We ran r²SCAN+rVV10 on cubic KBH4 (F-43m, cubic) and found that its cell volume V is 324.7 Å³ and its number of atoms in the cell is 24.

We ran PBE on rock salt NbC (Fm-3m, cubic) and found that its unit cell volume (8 atoms) is 90.24 Å³.

We ran PBEsol on hexagonal ScPt2Al (P6_3/mmc, hexagonal) and found that its unit cell volume is 133.7 Å³ and its number of atoms in the cell is 8.

When rhombohedral Al2CS (R3m, rhombohedral) is calculated with PBEsol, the unit cell volume (hexagonal axes, Z = 3) is 184.6 Å³ and the volume per atom is 15.38 Å³.

When GaAl2As3 (Imm2) is calculated with GFN1-xTB (tight binding), the volume of the unit cell is 269.2 Å³ and the number of formula units Z is 2.

We ran r2SCAN on trigonal Mn2ZnAs2 (P-3m1, trigonal) and found that its unit-cell volume is 97.50 Å³ and its number of formula units Z is 1.

We ran PBE on orthorhombic Sr2CuFeO4 (Fmmm, orthorhombic) and found that its cell volume V is 453.4 Å³ and its number of formula units Z is 4.

We ran r2SCAN on monoclinic Na3SbO4 (P2/c, monoclinic) and found that its unit cell volume (16 atoms) is 193.9 Å³.

We ran rev-vdW-DF2 on orthorhombic AgBi3 (Cmcm, orthorhombic) and found that its unit cell volume is 457.9 Å³ and its number of formula units Z is 4.

We ran PET-OMAD-S (machine-learned potential) on orthorhombic Ba3Al2Si2 (Immm, orthorhombic) and found that its unit-cell volume (Z = 2) is 423.0 Å³ and its volume per atom is 30.21 Å³.

When monoclinic RbSbCl4 (P2_1/c, monoclinic) is calculated with r²SCAN+rVV10, the volume of the conventional unit cell is 702.7 Å³ and the number of formula units Z is 4.

We ran PET-OMat-S (machine-learned potential) on tetragonal FeNi2Pt (P4/mmm, tetragonal) and found that its volume of the conventional unit cell is 49.63 Å³, its number of formula units Z is 1 and its volume per atom is 12.41 Å³.

When Hg5S4Se (I4/mmm) is calculated with HISS, the unit cell volume (20 atoms) is 424.6 Å³ and the volume per atom is 21.23 Å³.

We ran r2SCAN on tetragonal Ca5Sn3H (I4/mcm, tetragonal) and found that its unit cell volume (36 atoms) is 996.8 Å³.

When Ag2TeF6 (R-3) is calculated with HSE06+D3(BJ), the volume of the conventional unit cell (hexagonal axes) is 423.0 Å³ and the number of formula units Z is 3.

When trigonal RuCo (P-3m1, trigonal) is calculated with PBE, the unit cell volume (Z = 2) is 49.97 Å³.

When tetragonal Ti5NbAl4 (P4/mmm, tetragonal) is calculated with r2SCAN, the cell volume V is 165.0 Å³, the number of formula units Z is 1 and the volume per atom is 16.50 Å³.

We ran r2SCAN on trigonal Zr12Au4C9Sb6 (P-31m, trigonal) and found that its cell volume (Z = 1) is 561.1 Å³ and its volume per atom is 18.10 Å³.

When cubic PtSnGe (F-43m, cubic) is calculated with r2SCAN, the unit cell volume (12 atoms) is 246.1 Å³.

We ran PBE on orthorhombic CrCTe (Pmn2_1, orthorhombic) and found that its conventional cell volume is 92.46 Å³ and its number of atoms in the cell is 6.

When Sc2Hf4TiTaN10 (Cm) is calculated with r2SCAN, the unit cell volume (Z = 2) is 417.6 Å³.

We ran r2SCAN on MgRh4Ir4 (P-3m1) and found that its conventional cell volume is 506.2 Å³ and its number of atoms in the cell is 36.

When monoclinic MgZnSi2N4 (Pc, monoclinic) is calculated with PBE, the volume of the unit cell (16 atoms) is 171.2 Å³.

When CuGa2Si4O12 (P21) is calculated with r²SCAN+U+rVV10, the cell volume is 438.1 Å³, the number of atoms in the cell is 38 and the volume per atom is 11.53 Å³.